DFT results

## triclinic Mo$_{2}$Sb$_{3}$O$_{9}$(BO$_{3}$) in P1, No. 1
r²SCAN results
net magnetic moment: 0.00 μB/formula unit

## NaCl-type silver fluoride
r2SCAN+rVV10 results
net magnetic moment: 0.00 μB/formula unit

## orthorhombic BaBiO$_{2}$I in Cmcm, No. 63
r2SCAN+rVV10 results
net magnetic moment: 0.00 μB/formula unit

## tetragonal LaNbSi in P4/nmm, No. 129
vdW-DF-cx results
net magnetic moment: 0.00 μB/formula unit

## trigonal MgNi$_{18}$Pt$_{33}$Ag$_{8}$ in P$\bar{3}$m1, No. 164
r²SCAN results
net magnetic moment: 0.00 μB/formula unit

## PF3 in R3m
HSE06+D3 results
net magnetic moment: 0.00 μB/formula unit

## Ni2BiSbO8 in Imm2
vdW-DF-C09 results
remark: another spin order may be lower
net magnetic moment: 1.78 μB/formula unit

## orthorhombic chromium niobate in Pbcn, No. 60
r2SCAN+U results
net magnetic moment: 0.00 μB/formula unit